Simulation summary

Calculations on trigonal Ti10Cd2PbB16 in P3m1 with GGA-PBEsol yield a calculated density of 5.97 g/cm³, an energy above the convex hull of competing phases of 24 meV/atom and a total DOS at the Fermi energy of 0.24 per eV per atom.

With GGA-PBEsol, we obtain for orthorhombic MnFePt in Imm2 (in the MnFeNi lattice) (remark: doubtful) a frequency of the lowest Γ-point optical mode (negative values denote imaginary frequencies) of 201.6 1/cm.

With r²SCAN, we obtain for orthorhombic cadmium tellurate (CdTeO4) in Pbcn an E_f of -1.21 eV per atom.

Calculations on tetragonal VMo5Si2 in P-4m2 with r²SCAN yield a V-site Vzz of 0.07 ×10²¹ V/m², a quadrupole asymmetry parameter for vanadium of 0.00, a magnitude of the V quadrupole coupling constant of 0.092 MHz, a highest nuclear quadrupole resonance frequency of vanadium of 0.020 MHz, a Si-site Vzz of -0.56 ×10²¹ V/m² and a quadrupole asymmetry parameter for silicon of 0.29.

Calculations on Sm2MnTiO6 in P21/c (at 600 K) with r2SCAN+U yield a phonon thermal conductivity (κph) of 2.2 W/mK, a monoisotopic lattice thermal conductivity of 2.2 W/mK, a κ_lat (grain size 100 nm) of 1.8 W/mK, a lattice thermal diffusivity (D_lat) of 0.67 mm²/s, a constant-volume heat capacity of 3.21 MJ/(m³ K) and a heat-capacity-weighted anharmonic linewidth (% of frequency) of 7.1.

With r²SCAN, we obtain for cubic FeCoAlSi in F-43m (remark: metallic, and in good metals electrons carry most of the heat) a B/G ratio of 1.57, a speed of longitudinal sound waves of 7.76 km/s, a transverse sound velocity of 4.56 km/s, a Debye-averaged speed of sound of 5.05 km/s, a Debye temperature θD of 683 K and a κL,min of 1.9 W/mK.

With HSE, we obtain for Lu3Ru2Zn4 in C2/m (on the lattice of La3Ru2Zn4) a calculated energy band gap of 0.00 eV.

Calculations on fresnoite-type Rb2V3O8 with r2SCAN+rVV10 yield a bulk modulus B0 of 44 GPa.

With r2SCAN with HSE06 band edges, we obtain for the O self-interstitial (O_i) in cassiterite (tin(IV) oxide) an E(2+/+) - E_VBM of 0.20 eV, an E_CBM - E(2+/+) of 2.64 eV, an E(+/0) - E_VBM of 0.77 eV and an E_CBM - E(+/0) of 2.07 eV.

Calculations on rhombohedral SrAgTeI in R-3m with r2SCAN+rVV10 yield an electron effective mass m* of 0.31 m0.

With r2SCAN+rVV10, we obtain for cubic FeSn3Te in Pm-3m a stiffness matrix element C11 of 140 GPa, a stiffness matrix element C12 of 48.6 GPa and a stiffness matrix element C44 of 39.7 GPa.

Calculations on Ir2Ni in Immm with r²SCAN yield a DOS near EF (about ±0.2 eV) of 1.074 states/eV per atom, an average electron speed at the Fermi level of 3.735 10⁵ m/s, a shear modulus (VRH average) of 166.4 GPa, a Young's modulus (Voigt–Reuss–Hill average) of 427.1 GPa, a Poisson's ratio (Hill) of 0.283 and a longitudinal sound velocity vl (polycrystalline) of 5.424 km/s.

Calculations on tetragonal Pd15Cu4In in P4/mmm with r²SCAN yield an E_f of -0.14 eV per atom.

Calculations on tetragonal ScBiO2I2 in P4mm with HSE06+D3(BJ) yield a frequency of the lowest Γ-point optical mode (negative values denote imaginary frequencies) of 34.97 1/cm.

Calculations on monoclinic In2MoO4(TeO3)2 in P21/c with r2SCAN+rVV10 yield a stiffness matrix element C46 of -10.3 GPa.

With r2SCAN+U, we obtain for monoclinic CrAm2TaO6 in C2/m an occupation n_5d per Ta atom of 2.5, an occupied Ta 5d band centre relative to EF of -7.07 eV, an occupation n_2p per O atom of 4.9 and an occupied O 2p band centre relative to EF of -6.03 eV.

Calculations on orthorhombic Sr2PoO4 in Pbam with r2SCAN shifted to the HSE06 gap + SOC yield a calculated absorption edge offset above Eg of 0.69 eV, an E_onset (direct absorption, α = 10/μm) of 3.48 eV, a linear absorption coefficient (direct transitions, 589 nm) of 0.00 per μm and an ideal PCE at 0.5 μm absorber thickness (direct transitions only) of 8.1 %.

Calculations on P-3m1 HfS2(0001)/Pnnm InS(101) with r2SCAN+rVV10 with HSE06 band edges yield a valence band discontinuity ΔEv (positive if higher in the film) of -0.976 eV and a conduction band discontinuity ΔEc (positive if higher in the film) of -1.02 eV.

Calculations on cubic CuAlCr4Te8 in F-43m (temperature: 300 K) with r2SCAN+rVV10 yield a phonon frequency below which 50% of the heat is carried for a grain size of 100 nm of 52 1/cm and a phonon frequency below which 90% of the heat is carried for a grain size of 100 nm of 93 1/cm.

With r2SCAN with HSE06 band edges, we obtain for Pd on Bi's site in Bi2PdZrO6 in C2 an E(−/2−) - E_VBM of 1.01 eV, an E_CBM - E(−/2−) of 1.61 eV, an E(2−/3−) - E_VBM of 2.09 eV and an E_CBM - E(2−/3−) of 0.53 eV.

With r²SCAN, we obtain for tetragonal Sc5FeCu4 in P4/mmm an occupation n_3d per Sc atom of 2.0, an occupied Sc 3d band centre relative to EF of -1.80 eV, an occupation n_3d per Fe atom of 6.8, an occupied Fe 3d band centre relative to EF of -2.08 eV, an occupation n_3d per Cu atom of 9.7 and an occupied Cu 3d band centre relative to EF of -3.35 eV.

Calculations on monoclinic SrCaPdO3 in C2/m with r²SCAN yield an electron effective mass along b of 0.18 m0, an electron effective mass m* along a direction tilted 3° from the reciprocal axis a* of 3.4 m0 and an electron effective mass me* at 3° from c of 8.1 m0.

Calculations on a vacant O site (VO) in tetragonal BaSr3Ti4O12 in I4mm (Wyckoff 8c, x = 0.25, y = 0.25, z = 0.51) with DD-RSH-CAM (remark: further charges may be stable; By its imaginary polar vibration the perfect crystal would distort at 0 K, and these numbers are for the undistorted form) yield an E(2+/+) - E_VBM of 3.79 eV.

Calculations on R-3m SnSb2Te4(0001) on C2/m HgCdO2(010) with r2SCAN+rVV10 with HSE06 band edges yield a valence band discontinuity ΔEv (positive if higher in the film) of 1.10 eV and a conduction band discontinuity ΔEc (positive if higher in the film) of -0.53 eV.